| Crystal | Symmetry | Functional | Depth of the other spin channel's band edge below the valence band maximum [eV] | E_CBM(opposite spin) − E_CBM [eV] |
|---|---|---|---|---|
| CrI2·2H2O | C2/m, #12 | r2SCAN+U+rVV10 | 1.62 | 1.79 |
| AuEu3O6 | P-1, #2 | r²SCAN | 0.68 | 1.65 |
| C12H24Ba2Cl2N4NiO18 | P-1, #2 | r2SCAN+U+rVV10 | 0.48 | 0.02 |
| NbVCl6 | P-31m | r2SCAN+U+rVV10 | 0.45 | 0.30 |
| CeNdS3 | Pnma, #62 | r²SCAN | 1.04 | 0.08 |
| C2GdLiO6 | C2/c, #15 | r²SCAN | 0.14 | 1.25 |
| Ca3Cr2O12Ti3 | Ia-3d, #230 | r2SCAN+U | 0.04 | 0.04 |
| Cl6Eu5O4Si | C2/c, #15 | r²SCAN | 4.32 | 0.49 |
| NaEuMo2O8 | I-4 | r²SCAN | 0.12 | 3.13 |
| NpPaS6Sr2 | P2_1/c, #14 | r2SCAN+rVV10 | 1.65 | 0.09 |
| Ba7Rh(BO3)6 | R-3 | r²SCAN | 0.16 | 2.08 |
| Mn5NbO24P6 | P1, #1 | r2SCAN+U | 0.12 | 0.06 |